Calculated properties

Within r2SCAN, InGa [Pmmm] is found to have a N_5s(E_F) of In in states/(eV·In atom) of 0.13, a N_5p(E_F) of In in states/(eV·In atom) of 0.24, a N_4s(E_F) of Ga in states/(eV·Ga atom) of 0.12 and a N_4p(E_F) of Ga in states/(eV·Ga atom) of 0.28.

TiCuP2 [P4/nmm] was studied in r2SCAN, where its N_3d(E_F) of Ti in states/(eV·Ti atom) equals 0.90, its N_3d(E_F) of Cu in states/(eV·Cu atom) equals 0.067 and its N_3p(E_F) of P in states/(eV·P atom) equals 0.12.